Task: estimate the DFT-PBEsol result for RbInTe2 (I4/mcm, No. 140).
Answer: S_298.15 199.08 J/(mol K)

Task: estimate the PET-OMAD-S (machine-learned potential) result for NaInS2 (R-3m, No. 166).
Answer: S_298.15 129.64 J/(mol K)

Task: estimate the PET-OMAD-S (machine-learned potential) result for IrHg2 (P4/mmm).
Answer: S_298.15 138.00 J/(mol K)

In experiments on ZnS (F-43m), the standard entropy is 57.7 J/(mol K) (298 K, more stable of two crystalline forms).
Q: What does DFT-PBEsol give for wurtzite ZnS (P63mc)?
A: The S_298.15 is 58.96 J/(mol K).

Task: estimate the PET-OMAD-S (machine-learned potential) result for AlBN2 (R3m, No. 160).
Answer: S_298.15 31.696 J/(mol K)

Measurements on NiAs (P63/mmc) find a standard entropy of 45.4 J/(mol K) (298.15 K).
Q: What does PET-OMAD-S (machine-learned potential) give for nickeline (NiAs) (P63/mmc)?
A: The S_298.15 is 68.40 J/(mol K).

Q: What does PET-OMAD-S (machine-learned potential) give for ScAu2 (I4/mmm)?
A: The S_298.15 is 122.13 J/(mol K).

Task: estimate the PET-OMAD-S (machine-learned potential) result for SrLiP (P63/mmc, No. 194).
Answer: S_298.15 89.25 J/(mol K)